First-principles data

formula	symmetry	functional	ion-clamped dielectric constant (r²SCAN)	lab value
LiO$_{3}$V	No. 14	r2SCAN	3.68	-
LiN$_{4}$PSiZn	No. 82	r2SCAN	4.40	-
orthorhombic perovskite O$_{3}$SrZr	No. 62	r2SCAN	4.25	-
TlPt2S3	P-3m1	r2SCAN	12.21	-
cryolite-type K3ErF6	P2_1/c	r2SCAN	1.95	-
diamond cubic Si	-	r2SCAN	11.71	electronic permittivity 11.8 (298 K)
scheelite-type CaF$_{4}$Zn	-	r2SCAN	2.27	-
IrLaRu$_{3}$Sn$_{6}$Te$_{6}$	No. 148	r2SCAN	20.15	-